DFT results

GeSi4 [#119], neutral V_Si (site 2 of 5), 50-atom simulation cell
functional: DFT-PBEsol
remark: doubtful
net spin moment of the cell: 0.226 μB
largest spin moment on one atom: 0.013 μB

InSn5 [#65]
functional: DFT (r2SCAN)
electrons per atom (filled shells, In 5s): 1.4
band centre from the Fermi level (filled shells, In 5s): -4.48 eV
electrons per atom (filled shells, In 5p): 1.7
band centre from the Fermi level (filled shells, In 5p): -4.24 eV
electrons per atom (filled shells, Sn 5s): 1.7
band centre from the Fermi level (filled shells, Sn 5s): -6.52 eV